Computed values

Crystal & Space group & System & Method & Result \\
\hline
lanthanum thorium gallium arsenide (LaTh$_{4}$GaAs$_{4}$) & I4/m & spin-orbit: if heavy & Ziman's formula (on r²SCAN's electron-phonon coupling, with PBEsol's spin-orbit correction) & r2SCAN phonon-limited temperature coefficient of resistivity α at room temperature with any correction for spin-orbit coupling 0.354 % per K \\
cesium uranium vanadium oxide (Cs$_{4}$U$_{2}$V$_{2}$O$_{13}$) & Pmmn & - & r2SCAN meta-GGA & second-order elastic constant C$_{44}$ 15.1 GPa; second-order elastic constant C$_{55}$ 19.5 GPa; second-order elastic constant C$_{66}$ 19.0 GPa \\
TlPbPSe$_{4}$ & Pna2$_{1}$ & - & r²SCAN+rVV10 & E_above_hull 0.0 meV atom⁻¹; crystal binding energy relative to isolated atoms 3.25 eV atom⁻¹; density 6.41 g/cm³; E$_{form}$ (SOC) -0.361 eV atom⁻¹ \\
sodium plutonium zirconium sulfide (Na$_{3}$Pu$_{2}$ZrS$_{6}$) & C2/m & - & r2SCAN meta-GGA & average Bader charge of Na 0.87 e; average Bader charge of Pu 1.72 e; average Bader charge of Zr 2.10 e; average Bader charge of S -1.36 e \\
strontium zirconium niobium oxide (Sr$_{2}$ZrNbO$_{6}$) & Fm$\bar{3}$m & - & r2SCAN meta-GGA & second-order elastic constant C$_{11}$ 359 GPa; second-order elastic constant C$_{12}$ 86.3 GPa; second-order elastic constant C$_{44}$ 65.6 GPa \\
Al$_{2}$Si$_{2}$O$_{5}$(OH)$_{4}$ & Cc & - & r²SCAN+rVV10 & aluminum 3p occupation number per atom 0.7; occupied Al 3p band center relative to the valence band maximum -3.70 eV; hydrogen 1s occupation number per atom 0.3; occupied H 1s band center relative to the valence band maximum -5.57 eV; silicon 3p occupation number per atom 0.9; occupied Si 3p band center relative to the valence band maximum -5.08 eV \\
TmPdIn intermetallic & P$\bar{6}$2m & - & r2SCAN meta-GGA & lightness in the CIE L*a*b* color space 75; b* value -3; C* value in CIELAB color space 3 \\
C$_{26}$H$_{18}$Br$_{4}$CuN$_{4}$O$_{2}$ & P$\bar{1}$ & - & r²SCAN+rVV10 & magnetic moment per atom 0.02 μB per atom \\